Cd10S2Te3Se5 (Pm) by DFT (PBEsol) → formation energy referenced to the Cm phases of Cd5STe4 and Cd5SSe4 7.880 meV per atom